Simulation summary

When Se on P's site in BeZnSi2P4 in I-4 is calculated with a hydrogen-like model (on r²SCAN's band mass) (remark: a hydrogen-like estimate), the donor level below the CBM (HSE06) is 0.05 eV and the min(E_T − E_V, E_C − E_T) for the deepest defect level in HSE06 is 0.05 eV.
We ran a hydrogen-like model (on r²SCAN's band mass) on interstitial Al (Al_i) in NS3Sm3 in Pnma (remark: a hydrogen-like estimate; 4f levels left out) and found that its donor level below the CBM (HSE06) is 0.02 eV and its min(E_T − E_V, E_C − E_T) for the deepest defect level in HSE06 is 0.19 eV.
When O vacancy in LiLaCdTeO6 in Pc is calculated with the study of a defect in HSE06 (with r²SCAN's lattice and size correction), the donor level below the CBM (HSE06) is 1.95 eV and the min(E_T − E_V, E_C − E_T) for the deepest defect level in HSE06 is 1.95 eV.
When interstitial Cl (Cl_i) in β-SSn in Cmcm is calculated with a hydrogen-like model (on r²SCAN+rVV10's band mass) (remark: a hydrogen-like estimate), the donor level below the CBM (HSE06) is 0.00 eV and the min(E_T − E_V, E_C − E_T) for the deepest defect level in HSE06 is 0.00 eV.